Calculated properties

- Al2 S1 Si1 (I-42d, No. 122): HSE06 unit-cell volume (16 atoms) 346.2 Å³
- C1 Ge1 Si2 (P-6m2, No. 187): vdW-DF-cx conventional cell volume (Z = 1) 81.28 Å³
- SrMg2H6 (P-31m): vdW-DF-C09 unit-cell volume (Z = 1) 115.8 Å³
- Mg2CoRhAs2 (Ibam): r2SCAN volume of the conventional unit cell 389.3 Å³, number of atoms in the cell 24
- Ga4 Ge2 Se1 Te1 (I-4, No. 82): PET-MAD-S 1.6 (machine-learned potential) unit cell volume (16 atoms) 401.2 Å³
- PtPd2Al (I4/mcm): r2SCAN conventional cell volume 233.1 Å³, number of formula units Z 4
- La7 Sc1 (Cmmm, No. 65): r2SCAN volume of the unit cell (16 atoms) 577.0 Å³
- Bi2 Cd1 Si1 (I-42d, No. 122): LDA unit-cell volume 511.2 Å³, number of atoms in the cell 16
- As16 Sb3 Si4 Te12 Y1 (P1, No. 1): r2SCAN unit cell volume 1180 Å³, number of formula units Z 1
- B2 Li7 Zn1 (P-6, No. 174): PBE volume of the conventional unit cell (Z = 1) 149.0 Å³
- Ba1 Hf2 O6 Sr1 (P4/mmm, No. 123): r2SCAN volume of the unit cell 141.3 Å³, number of formula units Z 1, volume per atom 14.13 Å³
- Au1 Li2 Tl1 (F-43m, No. 216): r2SCAN unit cell volume 285.4 Å³, number of formula units Z 4, volume per atom 17.84 Å³
- antiperovskite Ti3TlC: LDA unit cell volume 72.50 Å³, number of formula units Z 1
- indium monophosphide: PBEsol volume of the unit cell (8 atoms) 202.2 Å³
- Al1 N5 Sc2 Y2 (I4mm, No. 107): PBE unit-cell volume (Z = 2) 250.3 Å³
- Co1 Ni2 Si3 Zr3 (P-62m, No. 189): r2SCAN unit cell volume 132.1 Å³, number of formula units Z 1